Simulation summary

According to MACE-MPA-0 (machine-learned potential), Cs4AuHCl2 [P2/m] has a unit cell volume of 341.6 Å³ and a number of atoms in the cell of 8.

At the r2SCAN+rVV10 level, Nb4MoS10 [R3m] shows a unit cell volume (hexagonal axes, 45 atoms) of 870.3 Å³.

At the HSE06 level, PbBr2 [P42/mnm] shows a unit cell volume of 233.4 Å³, a number of atoms in the cell of 6 and a volume per atom of 38.91 Å³.

According to r²SCAN, HfPd12In3 [P4/mmm] has a unit cell volume of 255.2 Å³ and a number of atoms in the cell of 16.

At the r2SCAN+rVV10 level, RbIn(CO3)(OH)2 [Cmcm] shows a unit cell volume of 508.4 Å³ and a number of formula units Z of 4.

According to HSE06, LaIrSb2 [P4/nmm] has a unit cell volume (Z = 2) of 196.9 Å³.

According to PET-MAD-S 1.6+D3(BJ) (machine-learned potential), Rb2CaThSe4 [P2/m] has a unit cell volume of 254.5 Å³ and a number of atoms in the cell of 8.

At the r²SCAN level, Zn2GaTi2N5 [Cc] shows a unit cell volume of 474.4 Å³ and a number of formula units Z of 4.

At the r²SCAN level, LuZn2Al2 [Cmmm] shows a unit cell volume (20 atoms) of 341.4 Å³ and a volume per atom of 17.07 Å³.

At the PBEsol level, Zn2GeSiN4 [I-4] shows a unit cell volume (16 atoms) of 171.7 Å³.

According to SevenNet-l3i5 (machine-learned potential), PrIrPt [Imma] has a unit cell volume of 235.1 Å³ and a number of formula units Z of 4.

At the HSE06 level, ordered Ba0.5Ca0.5AuP [C2/m] shows a unit cell volume of 277.4 Å³ and a number of atoms in the cell of 12.